β-Co2As2O7 (C2/m) by DFT (PBEsol) (remark: doubtful: it relaxed to a cell whose proportions differ from the given one's by over 8%) => conventional cell volume 254.7 Å³, number of atoms in the cell 22, volume per atom 11.58 Å³
tetragonal CaPt₂AlSi (calcium platinum aluminum silicide) (P4/nmm, no. 129) by DFT (r2SCAN) => conventional cell volume 178.9 Å³, number of atoms in the cell 10, volume per atom 17.89 Å³
tetragonal Bi₂O₂Te (bismuth oxytelluride) (I4/mmm, no. 139) by r2SCAN+rVV10 => conventional cell volume 201.1 Å³, number of formula units Z 2, volume per atom 20.11 Å³
monoclinic BaSrTiF₆ (barium strontium titanium fluoride) (P2₁, no. 4) by r2SCAN+U => conventional cell volume (18 atoms) 292.9 Å³
hexagonal intermetallic YMgGa (P6₃/mmc, no. 194) by DFT (r2SCAN) => conventional cell volume 271.4 Å³, number of atoms in the cell 12, volume per atom 22.62 Å³
rhombohedral ScTlSe₂ (scandium thallium selenide) (R3̄m, no. 166) by MACE-MPA-0 (machine-learned potential) => conventional cell volume (hexagonal axes) 319.1 Å³, number of formula units Z 3
monoclinic La2 O12 Te3 (P2₁/c, no. 14) by hybrid DFT (HSE06) => conventional cell volume (Z = 4) 958.1 Å³
monoclinic intermetallic MnFe₅ (P2/m, no. 10) by MACE-MPA-0 (machine-learned potential) => conventional cell volume 69.50 Å³, number of formula units Z 1, volume per atom 11.58 Å³
orthorhombic intermetallic Al₂Ti (Immm, no. 71) by DFT (PBEsol) => conventional cell volume 96.74 Å³, number of atoms in the cell 6, volume per atom 16.12 Å³
tungsten aluminium boride MAB phase by PET-OMAD-S (machine-learned potential) => conventional cell volume 138.0 Å³, number of atoms in the cell 12
rhombohedral ordered KBr₀.₅I₀.₅ (R3̄m, no. 166) by DFT (PBEsol) => conventional cell volume (hexagonal axes) 463.6 Å³, number of atoms in the cell 12
tetragonal TiRh₄Zn₂Ge (titanium rhodium zinc germanide) (P4/mmm, no. 123) by DFT (PBEsol) => conventional cell volume (8 atoms) 107.4 Å³
Pb2Cd3O7 (Cmc21) by DFT (r2SCAN) => conventional cell volume (Z = 4) 658.1 Å³
trigonal Pd1 Pt1 Se1 Te3 (P3m1, no. 156) by vdW-DF3-opt2 => conventional cell volume (6 atoms) 141.9 Å³
tetragonal intermetallic Be₁₂Ta (I4/mmm, no. 139) by DFT (PBEsol) => conventional cell volume 224.3 Å³, number of formula units Z 2
anatase-type SnO2 (I41/amd) by PET-OMat-S+D3(BJ) (machine-learned potential) => conventional cell volume 167.6 Å³, number of formula units Z 4